DFT results

Compound, Space group, Theory, Result, experimental value
C18H21O6P, "P1, no. 1", r2SCAN+rVV10, shear modulus μ 5.5 GPa; modulus of elasticity in tension 14.4 GPa; ν 0.30; density 1.43 g cm⁻³; inverse volume compressibility 11.5 GPa; elastic anisotropy (universal index) 1.3, -
Bi3InSe8Sn2, "C2/m, no. 12", r2SCAN+rVV10, shear modulus μ 20.1 GPa; modulus of elasticity in tension 50.7 GPa; ν 0.27; density 6.76 g cm⁻³; inverse volume compressibility 34.1 GPa; elastic anisotropy (universal index) 0.82, "density = 6.954 g/cm³ (monoclinic, calculated from X-ray cell)"
AgBaPtSb2, "P4/nmm, no. 129", r2SCAN+rVV10, shear modulus μ 33.7 GPa; modulus of elasticity in tension 88.3 GPa; ν 0.31; density 9.00 g cm⁻³; inverse volume compressibility 78.0 GPa; elastic anisotropy (universal index) 0.06, -
B2O6SrTi, "R-3, no. 148", r2SCAN+rVV10, shear modulus μ 55 GPa; modulus of elasticity in tension 145 GPa, -
NH4ZrF5·H2O, P21/c, r2SCAN+rVV10, shear modulus μ 14.4 GPa; modulus of elasticity in tension 37.6 GPa; ν 0.31; density 2.86 g cm⁻³; inverse volume compressibility 24.1 GPa; elastic anisotropy (universal index) 3.7, -
Rb2UOs3O12, C2, r2SCAN meta-GGA, shear modulus μ 68.1 GPa; modulus of elasticity in tension 169 GPa; ν 0.24; density 7.00 g cm⁻³; inverse volume compressibility 105 GPa; elastic anisotropy (universal index) 0.37, -
Ni2Pd3Cu3, P4mm, r2SCAN meta-GGA, shear modulus μ 55 GPa; modulus of elasticity in tension 149 GPa, -
CaFe2P2, I4/mmm, r2SCAN meta-GGA, shear modulus μ 40.2 GPa; modulus of elasticity in tension 98.9 GPa; ν 0.23; density 4.43 g cm⁻³; inverse volume compressibility 53.3 GPa; elastic anisotropy (universal index) 1.6, -
Ni2P3V4, "Amm2, no. 38", r2SCAN meta-GGA, shear modulus μ 110 GPa; modulus of elasticity in tension 277 GPa; ν 0.26; density 6.39 g cm⁻³; inverse volume compressibility 192 GPa; elastic anisotropy (universal index) 0.20, -
Ga2MgPt3, "P6/mmm, no. 191", r2SCAN meta-GGA, shear modulus μ 68.7 GPa; modulus of elasticity in tension 179 GPa; ν 0.30; density 11.7 g cm⁻³; inverse volume compressibility 151 GPa; elastic anisotropy (universal index) 0.60, -
AgInSe4Sn, "I-4, no. 82", r2SCAN+rVV10, shear modulus μ 15.3 GPa; modulus of elasticity in tension 39.8 GPa; ν 0.30; density 5.61 g cm⁻³; inverse volume compressibility 32.8 GPa; elastic anisotropy (universal index) 1.2, -
AgAl2GaLa, "Imm2, no. 44", r2SCAN meta-GGA, shear modulus μ 51.2 GPa; modulus of elasticity in tension 127 GPa; ν 0.24; density 5.93 g cm⁻³; inverse volume compressibility 80.8 GPa; elastic anisotropy (universal index) 0.19, -
As6Cs5F, "P-6m2, no. 187", r2SCAN+rVV10, shear modulus μ 9 GPa; modulus of elasticity in tension 22 GPa, -
Ba2Ga3Pt4Sn, "P-4m2, no. 115", r2SCAN meta-GGA, shear modulus μ 20.5 GPa; modulus of elasticity in tension 57.2 GPa; ν 0.40; density 10.5 g cm⁻³; inverse volume compressibility 93.0 GPa, -
AuLaSnTe3, "P21/m, no. 11", r2SCAN+rVV10, shear modulus μ 18.7 GPa; modulus of elasticity in tension 48.5 GPa; ν 0.30; density 7.44 g cm⁻³; inverse volume compressibility 37.3 GPa; elastic anisotropy (universal index) 1.8, -
Rh3Sc4Sn, "P4/mmm, no. 123", r2SCAN meta-GGA, shear modulus μ 44 GPa; modulus of elasticity in tension 118 GPa, -